Simulation summary

BiSeBr (P3m1), sheet, 1 layer | DFT (LDA) | cleavage energy Ecl: 0.18 J/m²
Hf₂Zr₂S₅Te₃ (Pm, #6), sheet, 1-layer slab | rVV10 | cleavage energy Ecl: 0.36 J/m²
TiMoReS₆ (Cm, #8), sheet, 2 monolayers | r²SCAN+D3(BJ) | cleavage energy Ecl: 0.48 J/m²
ZrSn₂S₂Se₄ (C2/m, #12), sheet, 1-layer slab | rVV10 | cleavage energy Ecl: 0.36 J/m²
copper(II) tetracyanoborate (CuB₂C₈N₈) (C2/m, #12), sheet, 1-layer slab | rVV10 | cleavage energy Ecl: 0.43 J/m²
HfTiS₄ (C2/m, #12), sheet, 1-layer slab | r²SCAN+D3(BJ) | cleavage energy Ecl: 0.37 J/m²
WMoS2Se2 (C2/m), sheet, 3 layers | HSE06+D3 | cleavage energy Ecl: 0.31 J/m²
Ga4S3Te3 (Cm), sheet, 1 layer | r²SCAN+D3(BJ) | cleavage energy Ecl: 0.22 J/m²